First-principles data

cesium magnesium tin chloride Cs3MgSn2Cl9 (P-3m1) / r2SCAN+rVV10 shifted to the HSE06 gap / refractive index extrapolated to infinite wavelength 1.94 / high-frequency relative permittivity 3.75 / refractive index at 589 nm 2.04 / Δn (long-wavelength limit) 0.003 / birefringence at a wavelength of 589 nm 0.008 / Abbe value 11
Na-Ag-Bi compound Na2AgBi (Cmcm) / r2SCAN shifted to the HSE06 gap + SOC / refractive index extrapolated to infinite wavelength 3.76 / high-frequency relative permittivity 14.1 / refractive index at 589 nm 3.67 / Δn (long-wavelength limit) 1.007 / birefringence at a wavelength of 589 nm 1.060 / direct absorption edge (α = 1 μm⁻¹) 0.82 eV
cesium plutonium sulfide CsPuS2 (R-3m) / r2SCAN+rVV10 shifted to the HSE06 gap / refractive index extrapolated to infinite wavelength 2.25 / high-frequency relative permittivity 5.08 / refractive index at 589 nm 2.57 / Δn (long-wavelength limit) 0.244 / birefringence at a wavelength of 589 nm 0.546 / direct absorption edge (α = 1 μm⁻¹) 2.16 eV
strontium thulium copper selenide SrTmCuSe3 (Cmcm) / r2SCAN shifted to the HSE06 gap / refractive index extrapolated to infinite wavelength 2.55 / high-frequency relative permittivity 6.49 / refractive index at 589 nm 2.74 / Δn (long-wavelength limit) 0.071 / birefringence at a wavelength of 589 nm 0.089 / direct absorption edge (α = 1 μm⁻¹) 2.69 eV
Cs3RbNa2Bi2 (P3m1) / r2SCAN+rVV10 shifted to the HSE06 gap / refractive index extrapolated to infinite wavelength 2.79 / high-frequency relative permittivity 7.81 / refractive index at 589 nm 2.98 / Δn (long-wavelength limit) 0.173 / birefringence at a wavelength of 589 nm 0.530 / direct absorption edge (α = 1 μm⁻¹) 0.83 eV
lead magnesium bromide PbMg3Br8 (R-3m) / r2SCAN shifted to the HSE06 gap + SOC / refractive index extrapolated to infinite wavelength 1.96 / high-frequency relative permittivity 3.84 / refractive index at 589 nm 2.02 / Δn (long-wavelength limit) 0.073 / birefringence at a wavelength of 589 nm 0.085 / Abbe value 20
C6H7NS (P-1) / r2SCAN+rVV10 shifted to the HSE06 gap / refractive index extrapolated to infinite wavelength 1.92 / high-frequency relative permittivity 3.70 / refractive index at 589 nm 2.04 / Δn (long-wavelength limit) 0.405 / birefringence at a wavelength of 589 nm 0.522 / Abbe value 9.2
Ruddlesden–Popper Ti3La2Na2O10 / r2SCAN shifted to the HSE06 gap / refractive index extrapolated to infinite wavelength 2.10 / high-frequency relative permittivity 4.42 / refractive index at 589 nm 2.16 / Δn (long-wavelength limit) 0.039 / birefringence at a wavelength of 589 nm 0.036 / Abbe value 27
CmVS3 (Pnma) / r2SCAN shifted to the HSE06 gap / refractive index extrapolated to infinite wavelength 3.42 / high-frequency relative permittivity 11.7 / refractive index at 589 nm 3.31 / Δn (long-wavelength limit) 0.219 / birefringence at a wavelength of 589 nm 0.894 / direct absorption edge (α = 1 μm⁻¹) 0.89 eV
NaSr3FeO6 (R-3c) / r2SCAN+U shifted to the HSE06 gap / refractive index extrapolated to infinite wavelength 2.20 / high-frequency relative permittivity 4.82 / refractive index at 589 nm 2.41 / Δn (long-wavelength limit) 0.014 / birefringence at a wavelength of 589 nm 0.009 / direct absorption edge (α = 1 μm⁻¹) 2.74 eV
sodium protactinium uranium nitride Na3Pa3UN8 (R-3m) / r2SCAN shifted to the HSE06 gap + SOC / refractive index extrapolated to infinite wavelength 2.39 / high-frequency relative permittivity 5.72 / refractive index at 589 nm 2.51 / Δn (long-wavelength limit) 0.486 / birefringence at a wavelength of 589 nm 0.558 / Abbe value 15
potassium lanthanum tin sulfide K3La3SnS8 (R-3m) / r2SCAN+rVV10 shifted to the HSE06 gap / refractive index extrapolated to infinite wavelength 2.18 / high-frequency relative permittivity 4.76 / refractive index at 589 nm 2.34 / Δn (long-wavelength limit) 0.168 / birefringence at a wavelength of 589 nm 0.215 / direct absorption edge (α = 1 μm⁻¹) 1.92 eV
magnesium cadmium zinc sulfide Mg2CdZn2S5 (I-4m2) / r2SCAN shifted to the HSE06 gap / refractive index extrapolated to infinite wavelength 2.15 / high-frequency relative permittivity 4.64 / refractive index at 589 nm 2.24 / Δn (long-wavelength limit) 0.001 / birefringence at a wavelength of 589 nm 0.002 / Abbe value 19
LiMnAlO4 (Imma) / r2SCAN+U shifted to the HSE06 gap / refractive index extrapolated to infinite wavelength 2.06 / high-frequency relative permittivity 4.26 / refractive index at 589 nm 2.14 / Δn (long-wavelength limit) 0.167 / birefringence at a wavelength of 589 nm 0.193 / Abbe value 19
K3GeSe3 (C2/m) / r2SCAN+rVV10 shifted to the HSE06 gap / refractive index extrapolated to infinite wavelength 2.10 / high-frequency relative permittivity 4.43 / refractive index at 589 nm 2.24 / Δn (long-wavelength limit) 0.062 / birefringence at a wavelength of 589 nm 0.031 / Abbe value 9.2
LiTlPbCl6 (P-31c) / r2SCAN+rVV10 shifted to the HSE06 gap / refractive index extrapolated to infinite wavelength 2.02 / high-frequency relative permittivity 4.06 / refractive index at 589 nm 2.12 / Δn (long-wavelength limit) 0.012 / birefringence at a wavelength of 589 nm 0.012 / Abbe value 10